DFT-HSE06 gives monoclinic KYFeCl₆ [No. 5] a highest Fe on-site moment magnitude within atom-centered spheres of 3.63 μB.
r2SCAN + spin-orbit coupling predicts that conduction-band electrons in hexagonal InMo₃Se₃ [No. 176] (remark: The undoped crystal's own electrons and holes change the coefficient by 10 μV/K or more up to 10²⁰ per cm³ at 300 K, up to 10²⁰ at 600 K and up to 10²¹ at 900 K, and the second set's often at heavier doping and lower temperature too. Those values, of which some even have their sign reversed, hang on the overlap, and on giving electrons and holes the same relaxation time. r2SCAN can close a real gap. HSE06 gives these bands no gap) has a Seebeck coefficient at 900 K and a carrier concentration of 1e+18 cm⁻³ of -3 μV K⁻¹, a Seebeck coefficient at 900 K and a carrier concentration of 1e+19 cm⁻³ of -3 μV K⁻¹, a Seebeck coefficient at 900 K and a carrier concentration of 1e+20 cm⁻³ of -2 μV K⁻¹ and a Seebeck coefficient at 900 K and a carrier concentration of 1e+21 cm⁻³ of -14 μV K⁻¹.
r2SCAN + spin-orbit coupling gives electrons in KLaGeS4 [P21] a Seebeck coefficient at 900 K and a carrier concentration of 1e+18 cm⁻³ of -702 μV K⁻¹, a Seebeck coefficient at 900 K and a carrier concentration of 1e+19 cm⁻³ of -504 μV K⁻¹, a Seebeck coefficient at 900 K and a carrier concentration of 1e+20 cm⁻³ of -306 μV K⁻¹ and a Seebeck coefficient at 900 K and a carrier concentration of 1e+21 cm⁻³ of -114 μV K⁻¹.
r2SCAN+U+rVV10 predicts that tetragonal K₂MnCrCl₆ [No. 87] has an E_above_hull of 19 meV/atom and a density of 2.72 g/cm³.
DFT-HSE06 gives C18H14O3 [P-1] a calculated smallest direct band-gap energy Eg,dir of 1.91 eV and a calculated band gap including spin-orbit coupling of 1.84 eV.
DFT-r2SCAN gives La2Ni4ZnP3 [P-4m2] a rigidity modulus of 63.7 GPa, a modulus of elasticity in tension of 165 GPa, a Poisson's ratio of 0.30, a density of 7.16 g/cm³, a bulk modulus of 135 GPa and a universal elastic anisotropy index of 0.42.
DFT-r2SCAN predicts that Sc4In3Sn [Pmm2] has a real dielectric function ε1(633 nm) of 2.4 and an imaginary part of the dielectric function at 633 nm of 15.
r2SCAN+rVV10 gives cubic Pt₂ZnGa [No. 225] a calculated energy gap of 0.00 eV.